Boltzmann equation in PET-MAD, on a structure that the potential relaxed and DFT didn't, with Na's mass set to 80 run on cubic Na6MgBr8 [#225], temperature: 300, mass of: Na, mass: 80.0 finished: relative coherence contribution to the lattice thermal conductivity at 300 K (BTE, machine-learned potential, mass of one element modified) = 27.79 %, relative contribution of four-phonon processes to the scattering of heat-carrying modes at 300 K, from the Boltzmann transport equation with a machine-learned potential and one element's atomic mass modified = 14.9 %, mean free path above which phonons carry half of the heat at 300 K (Boltzmann transport equation, machine-learned potential, altered mass for one element) = 6.2 nm, lattice thermal conductivity along the a axis at 300 K from the Boltzmann transport equation using a machine learning interatomic potential, with the mass of one element altered = 0.75 W/(m·K), κ_ph,b (300 K, BTE with an ML potential, modified mass for one atomic species) = 0.75 W/(m·K), phonon thermal conductivity in the c direction at 300 K from the Boltzmann transport equation using a machine-learned interatomic potential, with one element's mass altered = 0.75 W/(m·K)